Computed values

When La$_3$ZrAs$_4$ in #65 is calculated with r²SCAN+rVV10, the imaginary part of the dielectric constant due to interband transitions at 0.5 eV is 3.4, the imaginary part of the dielectric constant due to interband transitions at 0.75 eV is 1.1, the imaginary part of the dielectric constant due to interband transitions at 1 eV is 0.92, the imaginary part of the dielectric constant due to interband transitions at 1.25 eV is 5.2, the imaginary part of the dielectric constant due to interband transitions at 1.5 eV is 7.3 and the imaginary part of the dielectric constant due to interband transitions at 2 eV is 10.
When Ca$_4$Te$_2$SeS in #10 is calculated with r²SCAN+rVV10, the energy offset between the first and second valence bands is 0.01 eV.
When the 119Sn Mössbauer spectrum of Cs2HgSn3S8 in P212121 is calculated with r²SCAN+rVV10, the average Mössbauer isomer shift (IS) referenced to CaSnO$_3$ or SnO$_2$ is 1.35 mm/s.
We ran DFT-r2SCAN on Sr3Zn4Al2 in C2/m and found that its mean atoms-in-molecules (AIM) basin volume for Sr is 20.8 Å³, its mean atoms-in-molecules (AIM) basin volume for Zn is 28.9 Å³ and its mean atoms-in-molecules (AIM) basin volume for Al is 23.4 Å³.
We ran DFT-PBEsol on CsRbV2N4 in F-43m and found that its bulk modulus B is 112 GPa.
We ran r²SCAN+U on Na$_4$CuO$_3$ in #8 and found that its calculated band gap is 1.5 eV.
When Sb$_4$GaNAs$_4$ in #82 is calculated with DFT-PBEsol, the elastic tensor component C$_{33}$ is 93.69 GPa, the elastic tensor component C$_{44}$ is 8.78 GPa, the VRH Poisson's ratio is 0.378, the longitudinal sound velocity v$_l$ (polycrystalline) is 3.246 km/s, the polycrystalline transverse sound velocity is 1.438 km/s and the Θ$_D$ (elastic) is 168.8 K.
We ran DFT-r2SCAN on Sr$_3$Ru$_4$Ge$_4$ in #217 and found that its atomic volume is 21 Å3/atom.
We ran r²SCAN with HSE06 band edges on an Al$_\text{Mg}$ center in Mg$_4$Sb$_2$O$_9$ in #165 (4d (1/3, 2/3, z) with z = 0.02) (remark: further charges may be stable) and found that its number of unpaired electrons per defect of charge +1 is 0.00 and its number of unpaired electrons per defect of charge 0 is 1.
When Ca$_2$FeIrO$_6$ in #14 is calculated with r²SCAN+U, the elastic stiffness constant C$_{44}$ is 94.4 GPa, the elastic stiffness constant C$_{55}$ is 69.5 GPa, the elastic stiffness constant C$_{66}$ is 88.0 GPa, the elastic stiffness constant C$_{15}$ is -9.5 GPa, the elastic stiffness constant C$_{25}$ is -2.0 GPa and the elastic stiffness constant C$_{35}$ is 6.7 GPa.
We ran r²SCAN+rVV10 on Ba$_2$AuP in #160 and found that its pressure derivative of the band gap is -5.5 meV/GPa, its calculated volume deformation potential of the band gap a$_V$ is 0.16 eV, its calculated logarithmic volume derivative of the minimum direct bandgap is -0.25 eV and its B is 29.4 GPa.
We ran DFT-r2SCAN on Na$_2$ZnO$_2$ in #14 and found that its effective mass of electrons is 0.34 m_e.
When Ar migration by the interstitial mechanism in Y2O3 (bixbyite, charge 0) is calculated with DFT-r2SCAN (remark: this method missed its lab check), the 3D migration barrier is 1.82 eV.
We ran DFT (LDA) on Rb$_2$ZnHgF$_6$ in #225 and found that its modulus of rigidity (Hill average) is 24.32 GPa, its Young's modulus (Voigt–Reuss–Hill average) is 66.38 GPa, its elastic tensor component C$_{11}$ is 136.1 GPa, its elastic tensor component C$_{12}$ is 54.62 GPa and its elastic tensor component C$_{44}$ is 16.99 GPa.
We ran DFT-r2SCAN on ScMnRu2C in P4/mmm and found that its imaginary part of the dielectric constant due to interband transitions at 3 eV is 20 and its imaginary part of the dielectric constant due to interband transitions at 5 eV is 8.6.
We ran r²SCAN+rVV10 on KSr$_2$AcS$_4$ in #10 and found that its hole effective mass along [101] is 0.86 m_e, its hole effective mass along [010] is 1.4 m_e and its hole effective mass along [10−1] is 2.8 m_e.
We ran r²SCAN+U on iron oxyfluoride (FeOF) in #4 and found that its effective mass of electrons is 9.70 m_e.
When TaP$_2$O$_7$ in #4 is calculated with DFT-r2SCAN, the E above hull is 72 meV per atom, the cohesive energy (E$_{coh}$) is 5.95 eV per atom, the density is 4.21 g/cc and the DFT+SOC formation energy is -2.489 eV per atom.
We ran DFT-r2SCAN on Y$_3$Rh$_4$Ga$_2$ in #12 and found that its 4d orbital population per Y atom (occupied states) is 1.9, its E$_F$-referenced center of mass of the occupied Y 4d partial DOS is -2.37 eV, its 4d orbital population per Rh atom (occupied states) is 8.4, its E$_F$-referenced center of mass of the occupied Rh 4d partial DOS is -2.44 eV, its 4s orbital population per Ga atom (occupied states) is 1.2 and its E$_F$-referenced center of mass of the occupied Ga 4s partial DOS is -7.08 eV.
When ammonium tin tribromide (NH$_4$SnBr$_3$) in #146 is calculated with r²SCAN+rVV10 shifted to the HSE06 gap, the refractive index for 589 nm light polarised normal to the c axis is 2.26 and the refractive index for 589 nm light polarised parallel to the c-axis is 2.38.
We ran r²SCAN+rVV10 on KTlBaCl$_6$ in #163 and found that its minimum Tl–Cl interatomic distance is 2.61 angstrom, its minimum Ba–Cl interatomic distance is 3.08 angstrom and its minimum K–Cl interatomic distance is 3.10 angstrom.
When CuNi$_2$Fe$_3$(PO$_4$)$_6$ in #146 is calculated with r²SCAN+U, the density of states at the Fermi level is 0.37 per eV per atom.
We ran OFR2 on a V$_\text{Ni}^{×}$ center in Co$_5$Ni in #189 (Ni-rich environment, 36 atoms per supercell) (remark: doubtful: it includes the strain energy of another functional's geometry) and found that its E$_{form}$ is 1.9 eV.
We ran r²SCAN+rVV10 on a Ba$_2$Si$_5$N$_8$(101) slab in #31 (remark: perhaps lowered by a distortion) and found that its surface energy γ is 2.0 J/m2.
We ran DFT-r2SCAN on Y$_2$FeGa in #123 and found that its perceptual lightness L* is 76, its a* is -1, its colour coordinate b* is 0.00 and its C* value in CIELAB color space is 1.
We ran r²SCAN+rVV10 on LaCuSiTe$_4$ in #40 (ISPIN = 1) and found that its density is 5.85 g/cc and its cohesive energy (E$_{coh}$) is 4.02 eV per atom.
When Tl$_3$Ca$_2$PaSe$_6$ in #12 is calculated with r²SCAN+rVV10, the 4p orbital population per Se atom (occupied states) is 4.7 and the selenium 4p band centre (filled states only, valence band top at zero) is -1.93 eV.
When C$_{26}$H$_{32}$N$_{10}$NiS$_2$ in #2 is calculated with r²SCAN+rVV10, the energy separation between the spin-up and spin-down valence band maxima is 0.22 eV and the CBM offset between the two spin channels is 0.32 eV.
We ran r²SCAN+rVV10 on BiOBr monolayer supported on Au(100) and found that its unrelaxed work of adhesion is 0.415 J/m2, its interfacial separation d$_{int}$ is 2.983 angstrom, its WF of the contact is 5.139 eV and its E$_{vac}$(with sheet) − E$_{vac}$(without sheet) is -0.521 eV.
When Sr$_3$Ge$_2$O$_7$ in #139 (uniaxially strained by +3% along [110]) is calculated with DFT-HSE06, the calculated band gap is 3.1 eV.
We ran r²SCAN+U shifted to the HSE06 gap on KBaFeO$_3$ in #64 and found that its refractive index at 589 nm for light polarized along a is 1.85, its refractive index along the b axis at 589 nm is 1.89 and its refractive index for 589 nm light polarised parallel to the c-axis is 1.89.
We ran DFT-r2SCAN on Sr$_2$CuAu$_2$ in #71 and found that its imaginary part of the dielectric constant due to interband transitions at 0.5 eV is 41, its imaginary part of the dielectric constant due to interband transitions at 0.75 eV is 31, its imaginary part of the dielectric constant due to interband transitions at 1 eV is 30, its imaginary part of the dielectric constant due to interband transitions at 1.25 eV is 21, its imaginary part of the dielectric constant due to interband transitions at 1.5 eV is 18 and its imaginary part of the dielectric constant due to interband transitions at 2 eV is 7.2.